First-principles data

According to r²SCAN, YHfPd2 (space group P4/mmm) has a states at Fermi level with spin-orbit coupling of 0.82 per eV per atom.

According to r²SCAN, NiIr intermetallic (space group R-3m, #166) has a bulk modulus of 272 GPa.

According to HSE, Cs3K2NpF9 (space group P-3m1) has a calculated least direct gap of 4.19 eV.

According to r2SCAN+rVV10, the Cr(110)–Si-terminated Mo3Si(110) interface has a work of separation of 4.10 J/m², a work of adhesion (at most twice the metal's surface energy) of 4.10 J/m², a contact angle of 72 degrees and a spacing of 1.86 Å.

At the r²SCAN level, Mg3CdSe4 (magnesium cadmium selenide) (space group P-43m, #215) shows a Frohlich binding (hole) of 60 meV and a Frohlich binding (electron) of 24 meV.

At the HSE06+D3 level, COS (space group R3m, #160) (at 3 GPa) shows a calculated band gap of 5.6 eV.

At the r²SCAN level, SmNiGa2 (space group Cmmm) shows a bulk modulus of 101 GPa.

At the r²SCAN level, the 3d core orbital of selenium in chalcopyrite CuAlSe2 (reference: 2H-NbSe2, in space group 194) shows a binding energy from the valence band top of 54.51 eV, a binding energy shift of 1.41 eV, an initial state part of the shift of 0.55 eV and a screening part of the shift of 0.86 eV.

According to r2SCAN with HSE06 band edges, the F_{O} defect in KMgP3O9 (space group P-6c2, #188) (12l site at (0.07, 0.41, 0.12)) has a zero phonon line (hole capture at charge -1) of 4.04 eV, a relaxation energy (hole capture at charge -1) of 1.99 eV, a mean phonon energy (hole capture at charge -1) of 62 meV, a lower bound on the Huang Rhys factor (hole capture at charge -1) of 32.0, a classical barrier to nonradiative capture (hole capture at charge -1) of 0.52 eV and an emission peak if radiative (hole capture at charge -1) of 2.04 eV.

According to r2SCAN+rVV10, Ra2HgO2I2 (space group C2/m, #12) has a calculated least direct gap with spin-orbit coupling of 3.41 eV.

According to r2SCAN with HSE06 band edges, the H_{i} defect in BaGa4O7 (barium gallium oxide) (space group Pmn2_1, #31) has a transition level above valence band (+1/-1) of 4.11 eV and a transition level below conduction band (+1/-1) of 0.47 eV.

At the r2SCAN+rVV10 level, cubic LaPd3(100)/tetragonal NbP(001) shows a shortest distance across of 2.53 Å.

According to r²SCAN, Ca5In2P6 (calcium indium phosphide) (space group Pbam, #55) has an elastic constant (C11) of 119 GPa, an elastic constant (C12) of 23.1 GPa, an elastic constant (C13) of 27.0 GPa, an elastic constant (C22) of 110 GPa, an elastic constant (C23) of 35.4 GPa and an elastic constant (C33) of 124 GPa.

According to r²SCAN, Sc6CuTeSe (space group P-6, #174) has a formation energy of -0.8 eV/atom.

According to r2SCAN+U, KCuZrF7 (potassium copper zirconium fluoride) (space group Cmcm, #63) has an electrons per atom (filled shells, K 3p) of 6.0, a band centre from the valence band top (filled shells, K 3p) of -10.10 eV, an electrons per atom (filled shells, Cu 3d) of 9.1, a band centre from the valence band top (filled shells, Cu 3d) of -2.42 eV, an electrons per atom (filled shells, Zr 4d) of 1.5 and a band centre from the valence band top (filled shells, Zr 4d) of -3.82 eV.

According to HSE, δ-AuSn (space group P63/mmc) (+1% uniaxial strain along [11-20]) has a lowest optical phonon at the zone centre (negative if imaginary) of 49.05 cm⁻¹.

At the r²SCAN level, AgCoSe2 (silver cobalt selenide) (space group R3m, #160) shows a distance to the next valence band of 0.00 eV.

At the SCAN+rVV10 level, SnHgS2 (tin mercury sulfide) (space group P3m1, #156) shows a formation energy of -0.3 eV/atom.

According to LAK, In2AlPSb2 (space group Cm) (remark: doubtful: it includes the strain energy of another functional's geometry) has a formation energy of -0.3 eV/atom.

At the r²SCAN level, the (011) facet of ZrVAl intermetallic (space group Imma, #74) (half a layer of Zr termination above V2Al) shows a work function of 3.5 eV.

According to r2SCAN+U+rVV10, TiCl3 (titanium chloride) (space group P-1, #2) has a bulk modulus of 18 GPa.

At the r²SCAN level, BaMg2NiZn intermetallic (space group P4/mmm, #123) shows a reflectance (450 nm) of 53 %, a reflectance (550 nm) of 49 %, a reflectance (633 nm) of 46 % and a reflectance (650 nm) of 46 %.

At the r²SCAN level, HfZrPd2Cu2Al2 (space group P-4m2, #115) shows a permittivity at 633 nm (ε1) of -2.4 and a permittivity at 633 nm (ε2) of 13.

At the r2SCAN with HSE06 band edges level, the Ti3Rh5/AlN(000-1) contact (remark: this method failed its lab check) shows an electron barrier of 2.89 eV and a hole barrier of 2.71 eV.

At the r²SCAN level, Ti3MoRh intermetallic (space group Cmcm, #63) shows a log moment slope with log volume of 18.4 and a hydrostatic bulk modulus of 140 GPa.

According to r²SCAN, BaCu3In3 intermetallic (space group Pmmn, #59) has an interband ε2 (3 eV) of 13 and an interband ε2 (5 eV) of 4.6.

According to r²SCAN, CeCoGe (space group P4/nmm) has a bulk modulus of 70 GPa.

According to r²SCAN, K2ZnP4O12 (space group Cc, #9) (remark: signs depend on the cell's orientation) has a piezoelectric stress coefficient (e31) of 0.05 C/m², a piezoelectric stress coefficient (e32) of 0.00 C/m², a piezoelectric stress coefficient (e33) of -0.17 C/m² and a piezoelectric stress coefficient (e35) of 0.15 C/m².

According to v2-sregTM, Ge2S3Te (space group P3m1, #156) has a density of states within about 0.2 eV of the Fermi level of 0.364 states/eV per atom.

At the HSE level, BaSrZn4 (space group Imm2) (remark: doubtful: it includes the strain energy of another functional's geometry) shows a formation energy of -0.2 eV/atom.

At the r²SCAN level, Ba6CuIn2N (barium copper indium nitride) (space group C2/m, #12) shows a density of 4.80 g/cm³.

At the r2SCAN+SOC level, NbVWSi6 (space group Fmm2) shows a volume of 14 Å³/atom.